Simulation summary

crystal, space group, theory, result
orthorhombic lanthanum scandium sulfide La2ScS3, "Immm, no. 71", DFT (PBEsol), cell volume (Z = 2) 264.3 Å³; volume per atom 22.03 Å³
tetragonal lanthanum ruthenium silicide LaRu2Si2, "I4/mmm, no. 139", DFT (PBE), cell volume V 179.7 Å³; number of atoms in the cell 10; volume per atom 17.97 Å³
monoclinic Au2SbTe, "Cm, no. 8", HSEsol, unit cell volume (8 atoms) 184.1 Å³
monoclinic tungsten vanadium oxide WV3O8, "P2/m, no. 10", DFT (PBEsol), unit cell volume 121.1 Å³; number of formula units Z 1; volume per atom 10.09 Å³
In2WO6, P321, HSE06 hybrid DFT, unit cell volume (Z = 3) 330.5 Å³
cubic Ti-W-Pt compound Ti2WPt, "Fm-3m, no. 225", DFT (PBEsol), unit cell volume (Z = 4) 241.8 Å³; volume per atom 15.11 Å³
trigonal nickel manganese chloride NiMn8Cl18, "P-3m1, no. 164", r2SCAN+U, cell volume 609.4 Å³; number of atoms in the cell 27; volume per atom 22.57 Å³
hexagonal magnesium zinc nickel oxide Mg4ZnNi3O8, "P-6m2, no. 187", rigid-ion Morse (force field), unit cell volume 177.5 Å³; number of atoms in the cell 16; volume per atom 11.10 Å³
Pb2ZrTiO6, P4mm, SCAN, conventional cell volume (10 atoms) 135.0 Å³
Y2Au2Zn, P4/mbm, r2SCAN meta-GGA, unit-cell volume 225.7 Å³; number of atoms in the cell 10
Mg2GeSiN4, Pc, DFT-LDA, cell volume 175.4 Å³; number of formula units Z 2
monoclinic Hg3(AsO4)2, "P2_1/c, no. 14", r2SCAN+rVV10, cell volume V 748.8 Å³; number of atoms in the cell 52
rock-salt HfN, "Fm-3m, no. 225", r2SCAN meta-GGA, unit-cell volume 92.24 Å³; number of formula units Z 4; volume per atom 11.53 Å³
orthorhombic SnGeF4, "Aem2, no. 39", rev-vdW-DF2, conventional cell volume 410.2 Å³; number of atoms in the cell 24
orthorhombic Nb-Pt-Pd compound NbPtPd4, "Cmmm, no. 65", r2SCAN meta-GGA, unit cell volume 183.5 Å³; number of atoms in the cell 12; volume per atom 15.29 Å³
tetragonal Hf-Ta-Rh compound HfTaRh6, "P4/mmm, no. 123", HSE06 hybrid DFT, unit cell volume (Z = 1) 116.4 Å³; volume per atom 14.55 Å³
monoclinic Zr3Ti6C2N, "C2/m, no. 12", HSE06 hybrid DFT, cell volume 371.6 Å³; number of formula units Z 2
rhombohedral Ba2OS, "R-3m, no. 166", PBE+D3(BJ), "cell volume V (hexagonal axes, Z = 3) 323.7 Å³"
monoclinic K4ZnCdPbSn, "Cm, no. 8", PET-OMAD-S (machine-learned potential), cell volume V (Z = 2) 574.5 Å³; volume per atom 35.91 Å³
hexagonal RbGeBi, "P6_3mc, no. 186", PET-OMat-S (machine-learned potential), conventional cell volume (6 atoms) 227.0 Å³; volume per atom 37.83 Å³
hexagonal Ta3V2Si3C, "P6_3/mcm, no. 193", DFT (PBE), cell volume V (18 atoms) 243.7 Å³
CaMnTe2O8, C2/m, r2SCAN meta-GGA, cell volume 337.4 Å³; number of formula units Z 2; volume per atom 14.06 Å³
orthorhombic barium magnesium oxide BaMg2O3, "Immm, no. 71", DFT-LDA, unit-cell volume (12 atoms) 151.9 Å³
CaF2-type NiSi2, -, GFN1-xTB (tight binding), unit cell volume (12 atoms) 179.6 Å³
Ca2FeO4, Pnma, r2SCAN+U, volume of the unit cell (Z = 4) 405.4 Å³
spinel CuRh2S4, Fd-3m, DFT-LDA, conventional cell volume 911.5 Å³; number of formula units Z 8
GaSb-I, -, DFT-LDA, unit cell volume 222.3 Å³; number of atoms in the cell 8
TlOBr, Pmmn, r2SCAN+rVV10, unit-cell volume 137.3 Å³; number of atoms in the cell 6
trigonal yttrium aluminum indium nitride YAlInN3, "P3m1, no. 156", DFT (PBEsol), unit cell volume 70.42 Å³; number of formula units Z 1
monoclinic neodymium samarium nitride Nd4SmN4, "C2/m, no. 12", r2SCAN meta-GGA, unit cell volume (18 atoms) 343.3 Å³
triclinic Ga2SnGeO7, "P-1, no. 2", HSE06 hybrid DFT, cell volume 226.4 Å³; number of atoms in the cell 22
MgGeO3 ilmenite, -, HSE06 hybrid DFT, conventional cell volume (hexagonal axes) 290.1 Å³; number of atoms in the cell 30